{"compound": "barium strontium titanium oxide Ba2SrTi3O9", "space_group": "Cmmm, #65", "method": "DFT-PBEsol", "unit-cell volume [Å³]": 368.9, "number of atoms in the cell": 30}
{"compound": "iridium antimonide IrSb3", "space_group": "Im-3, #204", "method": "HSE06+D3", "cell volume V (32 atoms) [Å³]": 767.0}
{"compound": "alpha-FeP4", "space_group": "P21/c", "method": "DFT (r2SCAN)", "volume of the unit cell (30 atoms) [Å³]": 431.1}
{"compound": "strontium thorium plutonium arsenide Sr3Th2PuAs6", "space_group": "C2/m, #12", "method": "r2SCAN+rVV10", "cell volume [Å³]": 692.2, "number of formula units Z": 2}
{"compound": "Pb2Ge2Se3Te3", "space_group": "Cm, #8", "method": "PET-OMat-S (machine-learned potential)", "cell volume V [Å³]": 582.5, "number of formula units Z": 2}
{"compound": "ordered Mg0.25Zn0.75O", "space_group": "Cm, #8", "method": "PET-MAD-S 1.6 (machine-learned potential)", "volume of the unit cell (16 atoms) [Å³]": 188.9}
{"compound": "Gd2RhSi3", "space_group": "P6/mmm", "method": "DFT (r2SCAN)", "unit-cell volume [Å³]": 234.7, "number of formula units Z": 2}
{"compound": "lithium niobium oxide LiNbO2", "space_group": "R3m, #160", "method": "DFT (r2SCAN)", "cell volume (hexagonal axes) [Å³]": 115.5, "number of atoms in the cell": 12}
{"compound": "In2AlGaS4", "space_group": "I-42m", "method": "PET-MAD-S 1.6 (machine-learned potential)", "volume of the unit cell [Å³]": 375.9, "number of formula units Z": 2}
{"compound": "AlB3As4", "space_group": "P-6m2, #187", "method": "DFT (LDA)", "unit cell volume (Z = 1) [Å³]": 156.9}
{"compound": "VOTe", "space_group": "Pmn21, #31", "method": "DFT-PBEsol", "volume of the unit cell [Å³]": 111.8, "number of atoms in the cell": 6, "volume per atom [Å³]": 18.63}
{"compound": "Cd4SO3", "space_group": "P-43m, #215", "method": "DFT-PBEsol", "unit cell volume (Z = 1) [Å³]": 143.0}